Simulation summary

According to r2SCAN, Be3NbN3 (No. 194) has a computed energy band gap of 1.61 eV. At the r²SCAN+U level, perovskite KNiF3 (Pm-3m) shows an enthalpy of formation of -2.67 eV per atom.